Cu2HfSe3 (space group P21/m), neutral Cu vacancy (9-fold site), 24-atom cell, from the pure elements; rVV10; formation energy E$_{f}$ -0.10 eV
LaY$_{3}$Te$_{4}$ (space group Cmmm, No. 65), neutral Y vacancy (site 1 of 2), 48 atoms per supercell, pure elements as reference; r²SCAN+rVV10; formation energy E$_{f}$ 0.71 eV
MgRh$_{2}$Zn$_{3}$Si$_{2}$ (space group P3m1, No. 156), neutral Si vacancy (site 1 of 2), 32 atoms per supercell, pure elements as reference; DFT-PBEsol; formation energy E$_{f}$ 2.30 eV
Ca5SbP2 (space group I4/mcm), neutral Ca interstitial, 32-atom cell, from the pure elements; DFT (LDA) (remark: doubtful: it includes the strain energy of another functional's geometry); formation energy E$_{f}$ 1.78 eV
Ge$_{6}$STe$_{5}$ (space group P1, No. 1), neutral Te on the Ge site (site 5 of 6), 24 atoms per supercell, pure elements as reference; rev-vdW-DF2 (remark: doubtful: it includes the strain energy of another functional's geometry); formation energy E$_{f}$ 1.26 eV
Ni$_{5}$Si$_{2}$ (space group Cccm, No. 66), neutral Ni vacancy (12-fold site), 28-atom simulation cell, Si-rich chemical potentials; DFT (LDA) (remark: doubtful: it includes the strain energy of another functional's geometry); formation energy E$_{f}$ 0.78 eV
Y$_{2}$ZnSe$_{4}$ (space group P6$_{3}$mc, No. 186), neutral Se vacancy, Se-rich limit; r²SCAN+rVV10; formation energy E$_{f}$ 3.84 eV
MgNi$_{4}$Cu (space group F-43m, No. 216), neutral Ni vacancy, Ni-rich limit; DFT-r2SCAN; formation energy E$_{f}$ 0.99 eV
KPO$_{2}$F$_{2}$ (space group Pnma, No. 62), neutral P vacancy, 24 atoms per supercell, pure elements as reference; DFT-r2SCAN; formation energy E$_{f}$ 10.68 eV
Zr$_{2}$O (space group P312, No. 149), neutral O vacancy (site 1 of 5), 36-atom simulation cell, Zr-rich chemical potentials; DFT-r2SCAN; formation energy E$_{f}$ -0.36 eV
La6Pd13Zn4 (space group Im-3m), neutral Pd vacancy, site 2a at 0 0 0, Pd-rich; DFT-r2SCAN; formation energy E$_{f}$ 1.73 eV
TaW$_{2}$MoAs$_{6}$ (space group Cm, No. 8), neutral Ta on the As site (next to 1 As, 1 Mo, 2 Ta and 1 W), 30 atoms per supercell, pure elements as reference; DFT-r2SCAN; formation energy E$_{f}$ 1.99 eV
BaPd$_{4}$B (space group Pnma, No. 62), neutral interstitial Pd, 24 atoms per supercell, pure elements as reference; DFT (LDA) (remark: doubtful: it includes the strain energy of another functional's geometry); formation energy E$_{f}$ 2.17 eV
MgSc$_{4}$Ag$_{5}$ (space group P4/mmm, No. 123), neutral Ag vacancy (site 3 of 3), 40 atoms per supercell, pure elements as reference; DFT-r2SCAN; formation energy E$_{f}$ 1.46 eV
Lu$_{2}$Si$_{2}$O$_{7}$ (space group P4$_{1}$2$_{1}$2, No. 92), neutral O vacancy (site 3 of 4), 44 atoms per supercell, pure elements as reference; DFT-HSE06; formation energy E$_{f}$ 5.96 eV
NaGeP (space group P3m1, No. 156), neutral Ge on the P site, 72 atoms per supercell, pure elements as reference; SevenNet-l3i5+D3(BJ) (machine-learned potential); formation energy E$_{f}$ 0.64 eV
Ni$_{2}$SnSb (space group P-6m2, No. 187), neutral Ni vacancy, 32 atoms per supercell, pure elements as reference; r²SCAN+rVV10; formation energy E$_{f}$ 0.95 eV
CaCuW$_{2}$O$_{8}$ (space group P-1, No. 2), neutral Cu on the W site, 36 atoms per supercell, pure elements as reference; DFT-PBEsol (remark: doubtful); formation energy E$_{f}$ 10.57 eV
Sc$_{2}$SeS (space group P6$_{3}$/mmc, No. 194), neutral Sc vacancy, 32 atoms per supercell, pure elements as reference; DFT-HSE06 (remark: doubtful: it includes the strain energy of another functional's geometry); formation energy E$_{f}$ 1.28 eV
AlPS$_{4}$ (space group C2/m, No. 12), neutral S vacancy (3-fold site), 48 atoms per supercell, pure elements as reference; rVV10; formation energy E$_{f}$ 1.18 eV
yavapaiite-type BaGe(PO$_{4}$)$_{2}$, neutral Ge vacancy, Ge-rich limit; DFT-r2SCAN; formation energy E$_{f}$ 12.41 eV
Sc$_{3}$ZrO (space group Cm, No. 8), neutral O vacancy (next to 6 Sc), 30 atoms per supercell, pure elements as reference; DFT-r2SCAN; formation energy E$_{f}$ 6.30 eV
YIr$_{2}$Si$_{2}$ (space group P4/nmm, No. 129), neutral Y vacancy, Y-rich limit; DFT-r2SCAN; formation energy E$_{f}$ 4.46 eV
rhombohedral LiNbO$_{3}$ (space group R3c, No. 161), neutral O vacancy, O-rich limit; DFT-r2SCAN; formation energy E$_{f}$ 6.36 eV